Compound; Symmetry; System; Method; Work function φ [eV]
Co₂Pt; I4/mmm; (110) slab, 9.3 Å film; BEEF-vdW; 5.17
HfCuGa; P6₃/mmc; (0001) slab, terminated by half a layer of Hf, with CuGa beneath; r²SCAN; 3.07
Ta₄Ni₃; P6/mmm; (10-13) slab, no spin; PBEsol; 4.24
Sc₄GeTe₃; I4/mmm; (101) slab, Te-terminated, with Sc beneath; r²SCAN; 3.35